Calculated properties

tetragonal ordered Rb₁.₅K₀.₅O (#115) by hybrid DFT (HSE06) -> cell volume V (6 atoms) 150.4 Å³, volume per atom 25.07 Å³
rhombohedral ZnPdF₆ (#148) by r²SCAN0 -> cell volume V (hexagonal axes) 288.0 Å³, number of formula units Z 3
trigonal AgMnSe₂ (#164) by SevenNet-0 (machine-learned potential) -> cell volume V (4 atoms) 83.18 Å³
HfTiBr5I (Cm) by r²SCAN+D3(BJ) -> cell volume V (16 atoms) 514.8 Å³
trigonal In₂AlP₂Sb (#156) by DFT-PBEsol -> cell volume V 158.7 Å³, number of formula units Z 1
trigonal Pt₂Al₃ (#164) by DFT (r2SCAN) -> cell volume V 79.69 Å³, number of formula units Z 1, volume per atom 15.94 Å³
rhombohedral Na₃Al₂O₄F (#166) by DFT (r2SCAN) -> cell volume V (hexagonal axes, 30 atoms) 291.6 Å³
cubic LuNbO₄ (#216) by DFT (r2SCAN) -> cell volume V (Z = 4) 739.5 Å³